Sc6GeP2S3 (space group No. 12)
functional: r2SCAN
electrons per atom (filled shells, P 3p): 4.1
band centre from the Fermi level (filled shells, P 3p): -3.47 eV
electrons per atom (filled shells, S 3p): 4.8
band centre from the Fermi level (filled shells, S 3p): -5.11 eV